Crystal & Symmetry & Theory & Density of electronic states at εF [per eV per atom] \\
\hline
Y6As3PS2 & C2/m & r²SCAN & 0.26 \\
Sr3MnAs3 & Pnma & r2SCAN+rVV10 & 0.28 \\
CuAu2Zn & I4/mmm & r²SCAN & 0.26 \\
La6CuIn5 & Cmmm & r²SCAN & 0.86 \\
CuNb2S6 & C2/m & r2SCAN+rVV10 & 0.40 \\
UTcC2 & Pnma & r²SCAN & 0.50 \\
La3Ge2Si4 & C2/m & r²SCAN & 0.55 \\
La2RhAuCd4 & Amm2 & r²SCAN & 0.42 \\
MnGe2 & C2/m & r²SCAN & 0.51 \\
Ba2Pt4ZnGa3 & P-4m2 & r²SCAN & 0.44 \\
Pd6ZnSb & P4/mmm & r²SCAN & 0.71 \\
CaZn6Ga2 & P4/mmm & r²SCAN & 0.24 \\
Mo4Cr2Al3C3 & C2/c & r²SCAN & 0.42 \\
Sr3Ta4O12 & Im-3 & r²SCAN & 0.18 \\
Y5ScP6 & C2/m & r²SCAN & 0.079 \\
MnFeP2 & Pmc21 & r²SCAN & 0.32 \\
La2RhS & Cmcm & r2SCAN+rVV10 & 0.59 \\
Ca2Pd4ZnSb3 & P-4m2 & r²SCAN & 0.41 \\
YHfSi & P4/nmm & r²SCAN & 0.59 \\
Ca2Mg3Pt2In & Cm & r²SCAN & 0.51 \\
BaMg3Ag2 & C2/m & r²SCAN & 0.50 \\
La4ZnSn3 & Pmm2 & r²SCAN & 0.54 \\
VNi2B4 & Immm & r²SCAN & 0.50 \\
Ti4SnC2P & P-6m2 & r²SCAN & 0.29 \\
Sc3Co7Ga2 & R-3m & r²SCAN & 0.71 \\
Ba2CoPdN & P4/mmm & r²SCAN & 0.29 \\
Hf2FeGe2 & C2/m & r²SCAN & 0.40 \\
HfPd5Ge & P4/mmm & r²SCAN & 0.20 \\
ZrAuB & Cmcm & r²SCAN & 0.25 \\
M23C6-type Mo2Cr21C6 & - & r²SCAN & 0.65 \\
La2CuAu3Si4 & P-4m2 & r²SCAN & 0.35 \\
Sr3YSe4 & Cmmm & r2SCAN+rVV10 & 0.26 \\